First-principles data

Mg3SbN (Pm-3m)
functional: r2SCAN
unit cell volume: 81.65 Å³
number of formula units Z: 1
volume per atom: 16.33 Å³

YCl3 (C2/m)
functional: optB86b-vdW
unit cell volume (Z = 4): 476.8 Å³

InGaSe3 (C2/m)
functional: rVV10
unit cell volume (20 atoms): 548.7 Å³

Ca2AgIn (Pmma)
functional: SevenNet-0 (machine-learned potential)
unit cell volume: 219.0 Å³
number of atoms in the cell: 8